DFT results

| compound | space group | theory | product of resistivity and electron mean free path along the c direction [10⁻¹⁶ Ω m²] |
|---|---|---|---|
| Hf₂NbC₃ | P3̄m1 | r²SCAN | 14.92 |